Computed values

Mn2FeZn (P4/mmm)
functional: BEEF-vdW
cell volume V (Z = 1): 49.63 Å³
volume per atom: 12.41 Å³

ordered In0.5Al0.5As0.5Sb0.5 (No. 160)
functional: PET-OMat-S (machine-learned potential)
unit cell volume (hexagonal axes, 12 atoms): 356.7 Å³